Cs3ScPu2Se6 in C2/m by r2SCAN+rVV10 -> magnetisation 0.30 T
Li3V2(HPO4)2(PO4)2 in #1 by r2SCAN+U -> magnetisation 0.13 T
Ni7Pt3 in #12 by r2SCAN meta-GGA -> magnetisation 0.66 T, spin polarisation at Fermi level -75 %
spinel Ni2CoO4 in Fd-3m by r2SCAN+U -> magnetisation 0.17 T, spin polarisation at Fermi level -100 %
Li6CrCl8 in #139 by r2SCAN+U -> magnetisation 0.17 T
Ni12ZnGa3 in #123 by r2SCAN meta-GGA -> magnetisation 0.28 T, spin polarisation at Fermi level -58 %
Cr4Al13Ge4 in #216 by r2SCAN meta-GGA -> magnetisation 0.086 T, spin polarisation at Fermi level -39 %
LiCe2GaS5 in #36 by r2SCAN meta-GGA -> magnetisation 0.12 T